DFT results

InSbSe [Pnma] by r2SCAN+rVV10 => theoretical density 5.75 g/cm³, formation energy ΔE_cp relative to the most competing phases 17 meV per atom, cohesive energy (E_coh) 3.13 eV/atom
niobium arsenide [I4_1md] by r2SCAN+rVV10 => theoretical density 7.99 g/cm³, formation energy ΔE_cp relative to the most competing phases -118 meV per atom, cohesive energy (E_coh) 5.73 eV/atom, density of states at the Fermi energy 0.06 per eV per atom [experiment: density 7.93 g/cm³ (tetragonal)]
Ba2PN3 [Cmcm] by r²SCAN => theoretical density 5.58 g/cm³, formation energy ΔE_cp relative to the most competing phases 99 meV per atom, cohesive energy (E_coh) 4.65 eV/atom
PtTiCu2 [Cmmm] by r²SCAN => theoretical density 11.25 g/cm³, average distance from each atom to its closest neighbor 2.589 angstrom, length of lattice vector a 5.179 angstrom, lattice constant b 7.608 angstrom, cell length c 2.772 angstrom, mean Ti-site bond distance (CN = 12) 2.684 angstrom
FrRbKH3 [C2/m] by r²SCAN => theoretical density 3.481 g/cm³, average distance from each atom to its closest neighbor 2.963 angstrom, length of lattice vector a 22.36 angstrom, lattice constant b 4.274 angstrom, cell length c 7.417 angstrom, interaxial angle β in the conventional cell 109.3 °
SrPtS3 [Pnma] by r²SCAN => theoretical density 6.08 g/cm³, formation energy ΔE_cp relative to the most competing phases 47 meV per atom, cohesive energy (E_coh) 4.48 eV/atom
amorphous As24Ge11.5Ga10Te34.9Se19.6 by a learned potential => mass per unit volume 4.955 g/cm³, atom density 31.98 atoms/nm³, MCN 2.789
BeB2CN4 [I-42m] by r²SCAN => theoretical density 3.43 g/cm³, formation energy ΔE_cp relative to the most competing phases 98 meV per atom, cohesive energy (E_coh) 6.26 eV/atom